First-principles data

Crystal & Space group & Case & Theory & Remark & Result \\
\hline
PrRh2Si2 & I4/mmm & (001) surface & r2SCAN & - & specific surface energy 1.48 J/m² \\
Na4ReN3 & Cc & - & r2SCAN & - & shear modulus of elasticity 19 GPa; elastic modulus (E) 50 GPa \\
ThCoNi$_{4}$ & R-3m, No. 166 & - & r2SCAN & - & mass per unit volume 10.52 g/cm3; ΔE vs. competing phases 13 meV atom⁻¹; cohesive energy 5.18 eV/atom; density of states at the Fermi energy 0.71 per eV per atom \\
CaPd2As2 & I4/mmm & - & r2SCAN & - & solar absorption efficiency of a flat surface 48 %; Q$_{LSP}$ (−ε′/ε″) at 633 nm 0.05; power reflection coefficient at 633 nm 50 %; luminous transmittance in daylight (10 nm film) 43 % \\
BN & Fmm2, No. 42 & ultrathin sheet, 3 layers & rev-vdW-DF2 & - & energy of cleavage 0.37 J/m² \\
GaBP$_{2}$ & P3m1, No. 156 & - & PBE & doubtful: it includes the strain energy of another functional's geometry & heat of formation -0.13 eV/atom \\
Cs$_{3}$PdF$_{5}$ & P4/mmm, No. 123 & - & r2SCAN+rVV10 & - & mass per unit volume 4.52 g/cm3; ΔE vs. competing phases 97 meV atom⁻¹; cohesive energy 3.68 eV/atom \\
Hf2ZrC2N & P-3m1 & on the lattice of Hf2TaC2N & r2SCAN & - & density of states within about 0.2 eV of the Fermi energy 0.148 states/eV per atom \\
ordered PbTe$_{0.25}$S$_{0.5}$Se$_{0.25}$ & Pmmm, No. 47 & - & r2SCAN & doubtful & harmonic average of the effective mass of holes over crystal directions 0.128 m_0 \\
ZnGa$_{2}$SnP$_{4}$ & Pm, No. 6 & - & HSE06 & - & magnetization M 0.00 Bohr magnetons per atom \\
WMoIrPt & Pmm2, No. 25 & on the lattice of WMoIrCu & PBEsol & - & electrical resistivity at 300 K 9.4 μΩ·cm \\
Ni2In-type MnNiGe & - & - & r2SCAN & - & largest local moment 3.76 μ_B; J$_{s}$ 0.00 T; magnitude of the spin polarisation P at the Fermi energy 0.0 %; ferromagnetic stabilization energy relative to the lowest competing magnetic order -18 meV per magnetic atom \\